Computed values

triclinic La2(SeO3)3 (No. 2) by hybrid DFT (HSE06) -> theoretical band gap 5.47 eV
trigonal Mg3HfIr8 (No. 156) by hybrid DFT (HSE06) -> theoretical band gap 0.00 eV